Simulation summary

According to DFT-r2SCAN, the (001) surface of BaFe2IrO6(O2) (P-1) (ending in half a plane of Ba over O) has a site-projected magnetic moment of the outermost Fe atoms of 2.71 Bohr magnetons and a site-projected magnetic moment of the outermost Ir atoms of 0.69 Bohr magnetons.
At the DFT-r2SCAN level, K2S5 (C2/m) shows a ΔHf of -0.63 eV per atom. Measurements on K2S5 (triclinic) find a formation enthalpy of -475 kJ/mol.
At the DFT-PBEsol level, Hf7Mo (I4/mmm) shows a cell volume per atom of 20.4 Å^3/atom.
According to r2SCAN+rVV10, RbAuI₂Br₂ (P2₁/c, monoclinic) has a ΔHf of -0.76 eV per atom.
At the DFT-r2SCAN level, Li2TaN2F (Pmmn) shows a cell volume per atom of 9.7 Å^3/atom.
According to r2SCAN with HSE06 band edges, N on S's site in SrS2 (I4/mcm) has a 0–0 transition energy for electron capture starting from charge state 0 of 1.30 eV, a relaxation energy for electron capture in charge state 0 of 0.63 eV, a mean phonon energy of the q → q − 1 electron-capture transition with q = 0 of 45 meV, a lower limit on the Huang–Rhys factor for electron capture by a center of charge 0 of 13.8, a classical barrier for nonradiative electron capture in the 0 charge state of 0.18 eV and an emission peak energy for radiative electron capture in charge state 0 of 0.67 eV.
At the DFT-r2SCAN level, Pd₇ZnSb₂ (I4/mmm, tetragonal) shows a single-crystal elastic constant C11 of 172 GPa, a single-crystal elastic constant C12 of 124 GPa, a single-crystal elastic constant C13 of 131 GPa, a single-crystal elastic constant C33 of 183 GPa, a single-crystal elastic constant C44 of 58.9 GPa and a single-crystal elastic constant C66 of 59.5 GPa.
According to PET-MAD, on structures that it relaxed and DFT didn't, the (001) surface of Sc₃Mn₁₈Sn₁₉ (C2/m, monoclinic) (remark: on the second side of (001), nearest to Mn and Sn) has a dissociative adsorption barrier of gas-phase H₂ (MLIP, on MLIP-relaxed structures) of 0.56 eV and a transition-state energy for H₂ dissociation (MLIP energies and geometries) of 0.56 eV.
According to HSE06 with spin–orbit coupling, Ga2Te2Se (Cc) has an intrinsic thermopower at 900 K with a scattering rate proportional to the density of states of -286 uV/K.
At the PET-OMat-S (machine-learned potential) level, ZrIn₂Zn (I4/mmm, tetragonal) shows an elastic constant C44 of 42.30 GPa, a Poisson's ratio νH in the Hill approximation of 0.302, a speed of sound (longitudinal, polycrystalline) of 3.887 km s⁻¹, a vt (polycrystal) of 2.070 km s⁻¹ and a Debye characteristic temperature from elastic data of 249.0 K.
According to DFT-r2SCAN, Ca2Pt6As (C2/m) has a principal component of the electric field gradient at the calcium site of 0.60 ×10²¹ V/m², an asymmetry parameter η of the Ca EFG tensor of 0.03, a Ca NQCC (absolute value) of 0.590 MHz, a highest nuclear quadrupole resonance frequency of calcium of 0.126 MHz, a principal component of the electric field gradient at the arsenic site of -5.55 ×10²¹ V/m² and an asymmetry parameter η of the As EFG tensor of 0.30.
According to DFT-HSE06, Zr₁₅V₂W₃₁O₁₂₈ (R3, rhombohedral) has a calculated bandgap energy of 2.42 eV.
According to harmonic phonons (r2SCAN, with PBEsol+U's Born charges), Li₃Ni₇TiO₁₁ (P1, triclinic) has a highest lattice vibrational frequency from the r2SCAN meta-GGA of 637 cm-1, a lowest cell-doubling phonon frequency (r2SCAN, negative if imaginary) of 77 cm-1, an upper bound over lower bound of the lowest forbidden phonon frequency range (DFT-r2SCAN, 1 if there is none) of 1.03 and a volumetric heat capacity at 298 K in the harmonic approximation (r2SCAN) of 3.71 MJ/(m³·K).
At the r2SCAN+rVV10 with HSE06 band edges level, a film of InF₃(011̄2) [R3̄c] on Mg₃P₂O₈(011) [P2₁/c] shows a barrier height for holes going from InF₃ to Mg₃P₂O₈ of -2.78 eV and a barrier height for electrons going from Mg₃P₂O₈ to InF₃ of -3.59 eV.
At the r2SCAN+rVV10 level, ZnRh₂O₄(110) [Fd3̄m] on a CdSe(110) [F4̄3m] substrate shows an ideal work of separation of 1.87 J m⁻², a shortest film–substrate distance of 2.15 angstrom and an interface dipole barrier of -0.06 eV.
At the r2SCAN with hybrid band edges level, the interface between Be₀.₉Hf₀.₁O₁.₁ and GaN (remark: a learned potential made the glass; this method failed a lab check: barrier for electrons) shows a ΔEc (Be₀.₉Hf₀.₁O₁.₁ minus GaN) of 2.657 eV.